Simulation summary

formula & space group & functional & CIELAB lightness & CIE a* & CIE 1976 b* coordinate & colour coordinate C* (CIELAB) \\
\hline
Zr2Ir5Al & Pbam & r²SCAN & 77 & -1 & -2 & 2 \\
Cr$_{2}$VGe & P4$_{2}$/mmc, No. 131 & r²SCAN & 80 & 0.00 & 0.00 & 0.00 \\
CaPtInSn & C2/m & r²SCAN & 77 & 1 & -3 & 4 \\
Sr2MgAg4Ge3 & P-4m2 & r²SCAN & 78 & 0.00 & 14 & 14 \\
Y2Pt9Al16 & Immm & r²SCAN & 76 & 2 & 6 & 7 \\
CaCu4Al6 & P-6m2 & r²SCAN & 84 & 2 & 0.00 & 2 \\
MnNbHf$_{2}$ & P4/mmm, No. 123 & r²SCAN & 77 & 5 & 7 & 8 \\
Cu2InSnSe4 & I-42m & r2SCAN+rVV10 & 60 & -4 & 2 & 5 \\
NiMn$_{2}$N & P6$_{3}$/mmc, No. 194 & r²SCAN & 78 & 2 & 4 & 5 \\
Pd$_{2}$IrRu & R3m, No. 160 & r²SCAN & 87 & 0.00 & 1 & 1 \\
Al$_{16}$Ni$_{9}$La$_{2}$ & Immm, No. 71 & r²SCAN & 76 & 1 & 0.00 & 1 \\
Zr2Ni2Al & P4/mbm & r²SCAN & 79 & 0.00 & 1 & 1 \\
BaCuIn4 & Pmma & r²SCAN & 87 & -1 & -1 & 2 \\
In$_{3}$Pt$_{4}$La$_{2}$Ge & P$\bar{4}$m2, No. 115 & r²SCAN & 77 & 1 & 10 & 10 \\
Cu$_{10}$LaCa & Pmmm, No. 47 & r²SCAN & 81 & 3 & 7 & 7 \\
GaCaAs & Pnma, No. 62 & r²SCAN & 72 & -1 & 0.00 & 1 \\
Al$_{2}$SrSi$_{2}$ & Pnma, No. 62 & r²SCAN & 77 & 1 & -4 & 4 \\
ZnPtCoTi & F$\bar{4}$3m, No. 216 & r²SCAN & 79 & -1 & -1 & 1 \\
Cu$_{2}$NiTa & Pmmn, No. 59 & r²SCAN & 78 & -3 & 1 & 3 \\
Bi$_{2}$CoLa$_{5}$ & Pbam, No. 55 & r2SCAN+rVV10 & 72 & 0.00 & 1 & 1 \\
Sr6Sb2ON & Fm-3m & r2SCAN+rVV10 & 52 & -5 & -14 & 15 \\
LaNi3 & R-3m & r²SCAN & 81 & 2 & 3 & 3 \\
Ba2RhAs & Amm2 & r2SCAN+rVV10 & 73 & -3 & 4 & 5 \\
beta-Zn$_{2}$BaAs$_{2}$ & I4/mmm, No. 139 & r²SCAN & 70 & -1 & -5 & 5 \\